First-principles data

At the r²SCAN level, tetragonal LaIr2Zn2B (P4/mmm) shows an Ir–B nearest-neighbor distance of 2.07 Å, a Zn–Zn nearest-neighbor distance of 2.53 Å and a La–B nearest-neighbor distance of 2.87 Å. At the r²SCAN level, monoclinic BaMo2WSe3 (P21/m) shows an average distance between Mo and its 10 nearest neighbours of 2.705 Å and an average distance between W and its 10 nearest neighbours of 2.703 Å.